monoclinic Hf5ScN4 [C2/m]
functional: r2SCAN+rVV10
unit-cell volume: 275.0 Å³
number of formula units Z: 2